{"compound": "cadmium oxalate", "space_group": "P21/c", "system": "absolute temperature 300 K", "method": "r2SCAN", "lattice thermal conductivity (κl) along [100] [W/(m K)]": 2.8, "κph ∥ b [W/(m K)]": 2.2}
{"compound": "elpasolite K2NaCrF6", "method": "r²SCAN+U", "local magnetic moment on Cr [μB]": 2.40}
{"compound": "SrAg2As2", "space_group": "I4/mmm", "method": "r2SCAN", "atomic volume [Å3/atom]": 22.2}
{"compound": "GaNbVO6", "space_group": "P42nm", "method": "HSE06", "maximum absolute local magnetic moment on V (atomic-sphere integration) [μB]": 0.81}
{"compound": "Ba2PbUO6", "space_group": "Fm-3m", "method": "r2SCAN", "convex hull distance ΔE_hull [meV atom⁻¹]": 115, "E_coh [eV per atom]": 5.77, "ρ_calc [g/cm3]": 7.53, "formation energy with SOC [eV per atom]": -2.829}
{"compound": "Li3NbS3Te", "space_group": "R3m", "method": "r2SCAN", "theoretical minimum vertical band gap [eV]": 2.766}
{"compound": "La2W2C3", "space_group": "C2/m", "method": "r2SCAN", "atomic volume [Å3/atom]": 16.5}
{"compound": "TbPdAl5", "space_group": "P4/mmm", "method": "HSE06", "DOS within ~0.2 eV of EF [states/eV per atom]": 0.262, "spin polarisation near the Fermi level [%]": -2.84, "modulus of rigidity (Hill average) [GPa]": 67.43, "Young's modulus E in the Hill approximation [GPa]": 163.6, "single-crystal elastic constant C11 [GPa]": 203.9, "single-crystal elastic constant C12 [GPa]": 21.99}